DFT results

At the DFT-LDA level, CoGe2 (cobalt digermanide) [Cmce, orthorhombic] (+3% biaxial strain parallel to (100)) shows an electronic density of states near the Fermi level (within about 0.4 eV) of 0.510 states/eV per atom, an E(ε) − E(0) of 19.80 meV atom⁻¹ and a mean in-plane normal stress in the tension-positive convention of 7.354 GPa.
At the r2SCAN meta-GGA level, NaOCN [R3m] shows an electric field gradient Vzz at Na of 0.37 ×10²¹ V/m², an asymmetry parameter of the electric field gradient at Na of 0.00, a magnitude of CQ(Na) of 0.932 MHz, a frequency of the uppermost Na NQR line of 0.466 MHz, an electric field gradient Vzz at C of -3.03 ×10²¹ V/m² and an asymmetry parameter of the electric field gradient at C of 0.00.
According to r2SCAN meta-GGA, MoFe2Ni [I-4m2, tetragonal] has a d ln μ/d ln V of the magnetic moment μ of 1.53 and a bulk modulus (K) of 199 GPa.
At the r²SCAN+rVV10 level, a-As31Te50Se19 (at.%) (remark: a learned potential made the glass; its conductivities tend to be high) shows a Cahill-Watson-Pohl minimum thermal conductivity at T = 300 K of 0.24 W/mK, a high-temperature limit of the Cahill-Pohl minimum thermal conductivity of 0.25 W/mK, a longitudinal wave velocity of 2.20 km s⁻¹ and a shear-wave velocity VS of 1.16 km s⁻¹.
At the r²SCAN+rVV10 level, Pr(HSeO3)(SeO3) [Pca21, orthorhombic] (remark: 4f levels left out) shows an E above hull of 0.0 meV atom⁻¹ and a crystallographic density Dx of 4.77 g/cc.
At the r²SCAN+rVV10 level, Tl4Br3Cl [P2/c] shows an E above hull of 37 meV atom⁻¹, an atomization energy per atom of 2.88 eV/atom, a crystallographic density Dx of 6.48 g/cc and an E_form (SOC) of -0.897 eV/atom.
At the r²SCAN+rVV10 level, EuAu3(CN)6·3H2O [P63/mcm, hexagonal] shows a magnitude of CQ(H) of 0.265 MHz and a frequency of the uppermost H NQR line of 0.208 MHz.
At the r2SCAN meta-GGA level, Li2Ga [Cmcm] shows a Ga 4s orbital occupancy per atom of 1.2, an occupied Ga 4s band center relative to the Fermi level of -6.15 eV, a Ga 4p orbital occupancy per atom of 2.9 and an occupied Ga 4p band center relative to the Fermi level of -1.93 eV.
At the r2SCAN meta-GGA level, Zr2Ti4Cu3N3 [C2/c, monoclinic] shows a partial DOS of Zr 4d states at EF per eV and Zr atom of 0.84, a partial DOS of Ti 3d states at EF per eV and Ti atom of 0.90, a partial DOS of Cu 3d states at EF per eV and Cu atom of 0.18 and a partial DOS of N 2p states at EF per eV and N atom of 0.10.
According to r2SCAN meta-GGA, V2NiRu7Si6 [Fmm2, orthorhombic] (-2.25% biaxial strain parallel to (001)) has a V/N of 12 Å³/atom.
At the r²SCAN+U shifted to the HSE06 gap level, NiVO3 [P-1] shows a calculated energy difference ΔE (absorption onset minus band gap) of 0.09 eV, a direct absorption onset at α = 10 μm⁻¹ of 4.08 eV, a direct absorption coefficient at 589 nm of 0.00 per μm and an ideal solar cell efficiency η (thickness L = 0.5 μm, direct absorption) of 7.2 %.
According to r2SCAN meta-GGA, Y(CN2)F [Cmcm, orthorhombic] has a shear modulus of elasticity of 54.0 GPa, an E of 135 GPa, a Poisson's ratio of 0.25, a crystallographic density Dx of 4.17 g/cc, a bulk modulus (K) of 85.8 GPa and a universal anisotropy index A^U of 0.47.
At the r2SCAN meta-GGA level, VSi [P213, cubic] shows a shear modulus of elasticity of 85.5 GPa, an E of 223 GPa, a Poisson's ratio of 0.30, a crystallographic density Dx of 5.02 g/cc, a bulk modulus (K) of 189 GPa and a universal anisotropy index A^U of 0.05.
According to r²SCAN+rVV10, C6H8CuN10O2 [P21/c, monoclinic] has a m*h,∥c of 3.8 m_e and an effective mass of holes in the b direction of 4.3 m_e.
According to r²SCAN+rVV10, Cu2MnSiS3Te [Cm, monoclinic] (remark: not the ground state; doubtful) has a mh* (harmonic average over directions) of 0.427 m_e.
At the r2SCAN meta-GGA level, Mg12In6Ga [R-3, rhombohedral] shows a plasma frequency of 4.71 eV, a Fermi velocity vF (rms) of 7.10 ×10⁵ m/s, a λ × ρ0 of 16.7 ×10⁻¹⁶ Ω m², a lowest Drude plasma frequency of 4.32 eV, a largest intraband plasma frequency of 4.89 eV and a resistivity–mean free path product along the best axis of 15.5 ×10⁻¹⁶ Ω m².